Calculated properties

| compound | symmetry | method | square root of the a-axis mean-square displacement of La at 298 K [Å] | u_rms(La) along b at 298 K [Å] | root-mean-square displacement of lanthanum along the c axis at 298 K [Å] | square root of the a-axis mean-square displacement of Bi at 298 K [Å] | u_rms(Bi) along b at 298 K [Å] | root-mean-square displacement of bismuth along the c axis at 298 K [Å] |
|---|---|---|---|---|---|---|---|---|
| NiBiLa2O6 | P21/c | r²SCAN+U | 0.082 | 0.078 | 0.084 | 0.070 | 0.070 | 0.073 |